Calculated properties

ScMnB4 (Pbam, No. 55)
functional: DFT-r2SCAN
volume of the conventional unit cell (24 atoms): 211.0 Å³

YSc3C2Te2 (P3m1, No. 156)
functional: DFT-PBEsol
volume of the conventional unit cell: 148.7 Å³
number of atoms in the cell: 8

HfNbSe4 (P-3m1, No. 164)
functional: rVV10
volume of the conventional unit cell (12 atoms): 290.8 Å³
volume per atom: 24.23 Å³

HfPt3Si4 (Pm, No. 6)
functional: DFT-r2SCAN
volume of the conventional unit cell (Z = 1): 128.4 Å³

Co4CuAg3 (P-6m2, No. 187)
functional: PET-OMat-S (machine-learned potential)
volume of the conventional unit cell: 110.1 Å³
number of atoms in the cell: 8

LiIrAs2O6 (R3, No. 146)
functional: DFT-PBEsol
remark: doubtful: two programs disagree under PBEsol
volume of the conventional unit cell (hexagonal axes, 30 atoms): 355.9 Å³
volume per atom: 11.86 Å³

CsCl-type TiCo
functional: PET-OMat-S (machine-learned potential)
volume of the conventional unit cell (Z = 1): 26.53 Å³

TiNbGe2Si2 (C2, No. 5)
functional: DFT-PBEsol
volume of the conventional unit cell: 178.6 Å³
number of atoms in the cell: 12